crystal; space group; functional; calculated band gap [eV]
tetragonal CuMg30NiO32; P4/mmm; r2SCAN+U; 1.28
tetragonal CdAt2; I-42d; WC; 1.62